Simulation summary

Cs4Po4V (space group P42/nmc, No. 137) was studied in r²SCAN+rVV10, where its calculated Eg^dir equals 0.41 eV and its calculated Eg (with SOC) equals 0.23 eV.
C2CoLa (space group Amm2, No. 38) was studied in r²SCAN, where its bulk modulus B0 equals 155 GPa.